Simulation summary

Within DFT-PBEsol, rhombohedral GaCo₄Mn₂Ge [R-3m] is found to have an average transport spin polarization P (phonon scattering only) of 54 %, a highest spin polarisation of the phonon-limited conductivity along any direction of 57 %, an unsigned mean current spin polarisation with phonon scattering alone of 54 % and a minimum eigenvalue of the electron-phonon resistivity tensor ρe-ph at 300 K of 21.15 μΩ-cm.